| crystal | method | grain boundary segregation free energy [eV] | segregation energy at the most favorable site [eV] | ΔV per solute atom [Å^3] |
|---|---|---|---|---|
| Pb impurity in Cu at T = 700 K | r²SCAN | -0.864 | -1.33 | 14.3 |